First-principles data

| formula | symmetry | theory | result |
|---|---|---|---|
| BaH2TeO2F4 | Pmn21, #31 | r2SCAN | shear modulus of elasticity 16.3 GPa; Young's modulus (Y) 42.8 GPa; Poisson coefficient 0.31; ρ 4.56 g cm⁻³; B 38.4 GPa; elastic anisotropy index Aᵁ 0.92 |
| Fe8RuS8 | Fm-3m | HSE06 | calculated direct band gap 0.98 eV |